ordered PtGe0.5Sn0.5 in Amm2, orthorhombic was studied in RPA@r2SCAN, where its energy relative to the ordered Pmmn structure equals 43.34 meV atom⁻¹.